Simulation summary

half-Heusler LuPtBi (space group F4̄3m, cubic)
functional: DFT-PBE
unit cell volume (Z = 4): 298.0 Å³

KAlS₃ (space group Cmc2₁, orthorhombic)
functional: DFT (LDA)
conventional cell volume (20 atoms): 436.3 Å³
volume per atom: 21.82 Å³

In₅SiS₄ (space group I4/m, tetragonal)
functional: DFT (r2SCAN)
unit cell volume: 443.3 Å³
number of formula units Z: 2

ZnLi₃ (space group Pm3̄m, cubic)
functional: MS2
unit cell volume: 64.95 Å³
number of atoms in the cell: 4
volume per atom: 16.24 Å³

Sr₄NTe₂F (space group P4mm, tetragonal)
functional: r2SCAN+rVV10
volume of the conventional unit cell: 221.7 Å³
number of formula units Z: 1

Cs2MgBr4 (space group I4/mmm)
functional: DFT-PBEsol
unit cell volume (Z = 2): 500.2 Å³

FrHg (space group Cmcm, orthorhombic)
functional: DFT (r2SCAN)
volume of the conventional unit cell (8 atoms): 411.6 Å³
volume per atom: 51.45 Å³

Al₄NPAs₂ (space group P4̄2m, tetragonal)
functional: HSE12s
unit cell volume: 146.3 Å³
number of atoms in the cell: 8